{"formula": "HfSeTa", "sg": "P4/nmm", "xc": "r2SCAN+rVV10", "shortest Hf–Se distance [Å]": 2.69, "shortest Ta–Se distance [Å]": 2.84}
{"formula": "Al3NZr5", "sg": "P6_3/mcm", "xc": "r2SCAN", "shortest Zr–N distance [Å]": 2.31, "dNN(Zr–Zr) [Å]": 2.82, "shortest Zr–Al distance [Å]": 2.88}
{"formula": "Ag2MgSnTe4", "sg": "I-4", "xc": "r2SCAN+rVV10", "shortest Ag–Te distance [Å]": 2.77, "shortest Mg–Te distance [Å]": 2.78, "shortest Sn–Te distance [Å]": 2.78}
{"formula": "Mo5P4", "sg": "I4/m", "xc": "r2SCAN", "shortest Mo–P distance [Å]": 2.40}